Formula  Symmetry  Theory  Result
Mo2TiSSe5  No. 156  r²SCAN+rVV10  unit-cell volume 184.8 Å³; number of formula units Z 1
rock-salt caesium chloride  -  PET-OMAD-S (machine-learned potential)  volume of the unit cell 327.0 Å³; number of formula units Z 4
TiSiC2  No. 31  PBEsol  volume of the conventional unit cell 92.48 Å³; number of atoms in the cell 8
Zn2AuZr  No. 63  r²SCAN  cell volume V (Z = 4) 270.7 Å³